At the MACE-MPA-0+D3(BJ) (machine-learned potential) level, In₃GaAs₄ (Amm2) shows a unit cell volume of 437.1 Å³ and a number of formula units Z of 2.
At the PBEsol0+SOC level, LuAsO₃ (R3m) shows a cell volume V (hexagonal axes, Z = 3) of 242.1 Å³ and a volume per atom of 16.14 Å³.
At the DFT (LDA) level, Mo4AlSnC2 (P-6m2) shows a volume of the unit cell (8 atoms) of 108.7 Å³.
According to BEEF-vdW, Zr₅Mo (Cmmm) has a volume of the unit cell of 263.2 Å³ and a number of atoms in the cell of 12.
At the SevenNet-l3i5 (machine-learned potential) level, AuCuSn₂ (P3m1) shows a cell volume V (Z = 3) of 258.0 Å³ and a volume per atom of 21.50 Å³.
At the MACE-MPA-0 (machine-learned potential) level, Ca2ScMoO6 (C2/m) shows a volume of the conventional unit cell (Z = 2) of 252.9 Å³.
According to PET-OMAD-S+D3(BJ) (machine-learned potential), Na3LiInVO6 (P1) has a cell volume of 166.7 Å³, a number of atoms in the cell of 12 and a volume per atom of 13.89 Å³.
According to r2SCAN+SOC, MgZnCdGe₃As₆ (P1) has a conventional cell volume of 289.8 Å³ and a number of formula units Z of 1.
According to mBEEF, AlSe (Pnnm) has a volume of the unit cell (8 atoms) of 215.3 Å³.
According to HISS+SOC, Ta5Ru (Cmmm) has a conventional cell volume (Z = 2) of 204.2 Å³ and a volume per atom of 17.02 Å³.
At the MACE-MPA-0 (machine-learned potential) level, Pb₃Ti₂SnO₉ (Cm) shows a conventional cell volume of 408.1 Å³, a number of formula units Z of 2 and a volume per atom of 13.60 Å³.
According to r2SCAN+rVV10, Cu₃NbPdS₄ (I222) has a volume of the unit cell (Z = 2) of 319.3 Å³ and a volume per atom of 17.74 Å³.
At the vdW-DF-cx level, inverse spinel Fe₂TiO₄ (Imma) shows a unit cell volume (Z = 4) of 292.6 Å³ and a volume per atom of 10.45 Å³.
At the DFT (r2SCAN) level, LaZrN₂ (R3̄m) shows a cell volume V (hexagonal axes, Z = 3) of 175.4 Å³.
According to DFT (PBE), orthorhombic ZnGeN₂ has a cell volume of 187.9 Å³ and a number of formula units Z of 4.
According to optB86b-vdW, AlTiTe (P4/nmm) has a conventional cell volume of 118.7 Å³ and a number of atoms in the cell of 6.
According to DFT (LDA), ZnO has a volume of the unit cell (Z = 2) of 45.45 Å³ and a volume per atom of 11.36 Å³.
According to MACE-MPA-0 (machine-learned potential), BaCdO2 (P4/mmm) has a volume of the unit cell (4 atoms) of 72.00 Å³.
According to PET-OMAD-S (machine-learned potential), CdCl₂ (Pnnm) has a volume of the conventional unit cell of 146.5 Å³, a number of formula units Z of 2 and a volume per atom of 24.42 Å³.
At the DFT (PBEsol) level, KAu₂PSe₄ (I222) shows a unit cell volume of 429.7 Å³ and a number of atoms in the cell of 16.
According to BLYP, langasite-type Ca₃Ga₃TaSi₂O₁₄ has a unit cell volume (Z = 1) of 302.2 Å³.
According to r2SCAN+rVV10, ScPd5As (P4/mmm) has a unit-cell volume of 110.7 Å³ and a number of formula units Z of 1.
At the MACE-MPA-0 (machine-learned potential) level, Sr₃SiO (Imma) shows a conventional cell volume (20 atoms) of 511.7 Å³ and a volume per atom of 25.58 Å³.
According to DFT (LDA), Al₅AsTe₄ (Immm) has a cell volume (Z = 2) of 452.2 Å³.